monoclinic CaFeSi2O6 (C2/c) by HSE06 -> B0 108 GPa; vs expt.: bulk modulus = 120 GPa (hedenbergite)
monolayer antimonene on a Co(10-10) electrode by r2SCAN+rVV10 with HSE06 band edges (remark: the sheet didn't stay whole; this method failed a lab check: a barrier's change between two contacts, against spectra) -> Schottky barrier height for electrons 1.00 eV, Schottky barrier height for holes 0.465 eV
orthorhombic Ca3Al2P4 (Pnnm) by r2SCAN -> valence-band separation Ev1 − Ev2 0.07 eV
InSnF3 (Cmcm) by r2SCAN+rVV10 (remark: has imaginary modes; without LO-TO splitting) -> highest optical phonon frequency at Γ 431 cm-1
trigonal Nb2C (P-3m1) by PBEsol+D3(BJ)-ATM -> density of electronic states g(E) within roughly 0.4 eV on either side of the Fermi level 0.518 states/eV per atom
tetragonal ZrNi2B2 (I4/mmm) by r2SCAN -> L* value 79, CIELAB a* 2, b* (CIELAB color) 9, C* value in CIELAB color space 9
triclinic C10H8N4I4 (P-1) by r2SCAN+rVV10 shifted to the HSE06 gap -> calculated absorption onset energy minus bandgap 0.00 eV, direct optical absorption onset E_onset at 10 μm⁻¹ 2.30 eV, ideal solar cell efficiency η (thickness L = 0.5 μm, direct absorption) 22.6 %
orthorhombic GeScBiS2Te2 (Pmm2), 2 + 2 superlattice by r2SCAN -> average nearest-neighbor distance around Bi (CN = 6) 2.980 Å
BaYCuS3 (Cmcm) by r2SCAN -> decomposition energy for release of solid S 1.61 eV per S atom, relative mass loss Δm/m0 for the first S removal step 4.2 %
LiCmF4 (I41/a) by r2SCAN -> Li–F nearest-neighbor distance 1.89 Å, closest curium–fluorine separation 2.34 Å
rhombohedral GaS (R-3m), O atom occupying a S lattice site, in the growth that favours it most by r2SCAN+rVV10 with HSE06 band edges -> E_f(q = 0, EF = E_VBM) 0.71 eV, E_f(q = -1, EF = E_VBM) 3.30 eV, E_f(q = -2, EF = E_VBM) 5.69 eV
HgTeO3 (P-1), (1-10) surface by r2SCAN -> surface energy per unit area 0.29 J m⁻²
Ho3GaS6 (Cmc21) by r2SCAN -> B0 72 GPa
monoclinic Tl3ErSc2Se6 (C2/m) by r2SCAN+rVV10 -> effective mass of electrons 1.10 m0
rhombohedral K3Ce3PaSe8 (R-3m) by r2SCAN+rVV10 -> effective mass of electrons in the (001) plane 18 m0
MoOF (C2/m) by r2SCAN+U+rVV10 -> net magnetization 0.00 μB per atom